Formula; Space group; Theory; Result
TaNi3Si2; C2/m; HSE; "volume of the unit cell 440.6 Å³; number of atoms in the cell 36"
ZnSnBi2; R3m; r2SCAN+rVV10; cell volume V (hexagonal axes, Z = 3) 408.5 Å³
alpha-silicon nitride; -; DFT-LDA; "unit cell volume 288.9 Å³; number of formula units Z 4"
CoNi3Si4; Pm; GGA-PBE; "volume of the conventional unit cell 96.77 Å³; number of atoms in the cell 8; volume per atom 12.10 Å³"
GaSn3; Fm-3m; GGA-PBE; "cell volume 419.2 Å³; number of formula units Z 4"
RbAu(SeO4)2; C2/m; r²SCAN; "volume of the conventional unit cell 379.9 Å³; number of formula units Z 2"
SnGeO4; Cmmm; CHGNet 0.3.0 (machine-learned potential); "unit cell volume 134.0 Å³; number of formula units Z 2"
AlGa2Ge; P4/mmm; r²SCAN; cell volume V (Z = 1) 70.48 Å³
Cu2HgSiO4; Pmn2_1; MACE-MPA-0 (machine-learned potential); unit-cell volume (Z = 2) 203.1 Å³
Ti3FeTe6; R-3; r²SCAN; "cell volume (hexagonal axes) 709.3 Å³; number of atoms in the cell 30"
CaMg2As2; P-3m1; r²SCAN; "conventional cell volume (5 atoms) 116.5 Å³; volume per atom 23.30 Å³"
Ag4Ta3NbO12; Im-3m; GGA-PBEsol; "volume of the unit cell 493.4 Å³; number of formula units Z 2"